| Formula | Space group | Functional | Result |
|---|---|---|---|
| Y4Au4SiGe3 | Cm | HSE06 | cell volume (24 atoms) 495.4 Å³ |
| aluminum tungstate | Pbcn, #60 | r2SCAN | cell volume 1048 Å³; number of formula units Z 4 |
| CsCl-type rubidium fluoride | - | r2SCAN | cell volume 38.48 Å³; number of atoms in the cell 2 |
| potassium ferrite | Pbca, #61 | RPBE | cell volume 1077 Å³; number of formula units Z 16 |
| phosphoryl trifluoride | Pnma, #62 | r²SCAN+D4 | cell volume (Z = 4) 311.2 Å³; volume per atom 15.56 Å³ |
| BaGaB₄O₈(OH)·H₂O | P-1, #2 | r2SCAN | cell volume (Z = 2) 409.6 Å³ |
| ZrPt₃ | I4/mmm, #139 | MS2 | cell volume (8 atoms) 128.3 Å³; volume per atom 16.04 Å³ |
| Y₂AsPo₅ | Amm2, #38 | r²SCAN+rVV10 | cell volume 501.1 Å³; number of formula units Z 2 |